Computed values

Calculations on Ca2ZnGa3 in Cm with r²SCAN yield a unit-cell volume (Z = 2) of 248.9 Å³. Calculations on rock-salt thulium monoarsenide with PBE+D3 yield a unit-cell volume (Z = 4) of 182.2 Å³. With r²SCAN, we obtain for BaCaGe$_{2}$Mg$_{2}$ in P-3m1 a unit-cell volume of 158.8 Å³ and a number of formula units Z of 1. With r²SCAN, we obtain for C$_{2}$Ge$_{3}$NbSi$_{4}$ in Imm2 a unit-cell volume of 329.1 Å³ and a number of atoms in the cell of 20.